[SevenNet-l3i5 (machine-learned potential)] Sc3Ag2Si4 (C2/m) (remark: without LO-TO splitting): highest-frequency Γ mode without LO–TO splitting = 370 1/cm
[r2SCAN] ZnHfN₂ (#122) (remark: without LO-TO splitting): highest-frequency Γ mode without LO–TO splitting = 753 1/cm